First-principles data

With r2SCAN with HSE06 band edges, we obtain for N on Se's site in ZnRh2Se4 [Fd-3m] (in the growth that favours it most) a formation energy for E_F in the middle of the band gap of 3.68 eV. Calculations on the Ba_{Cs} defect in CdCsErTe3 [Cmcm] (in the growth that favours it most) with r2SCAN+rVV10 with HSE06 band edges yield a formation energy for E_F in the middle of the band gap of 0.72 eV. Calculations on the Mg_{Cu} defect in Cu2SSe3SnZn [P1] (site 1a at 0 0 0, in the growth that favours it most) with r2SCAN with HSE06 band edges yield a formation energy for E_F in the middle of the band gap of 0.51 eV. Calculations on Ta on In's site in zinc-blende InAs [F-43m] (in the growth that favours it most) with r2SCAN+rVV10 with HSE06 band edges (remark: further charges may be stable) yield a formation energy for E_F in the middle of the band gap of 1.98 eV. With r2SCAN+rVV10 with HSE06 band edges, we obtain for the Se_{Te} defect in Cd2SeTe [I-42d] (in the growth that favours it most) a formation energy for E_F in the middle of the band gap of 0.02 eV. Calculations on the Hf_{Sc} defect in In3Sc3Se8Zr [R-3m] (in the growth that favours it most) with r2SCAN+rVV10 with HSE06 band edges yield a formation energy for E_F in the middle of the band gap of 0.50 eV. With r2SCAN with HSE06 band edges, we obtain for substitutional vanadium on the Si site in sinoite (N2OSi2) (in the growth that favours it most) a formation energy for E_F in the middle of the band gap of 1.97 eV. Calculations on Ca on Ag's site in CaAgSbTe3 [P21/m] (in the growth that favours it most) with r2SCAN+rVV10 with HSE06 band edges (remark: further charges may be stable) yield a formation energy for E_F in the middle of the band gap of 1.54 eV.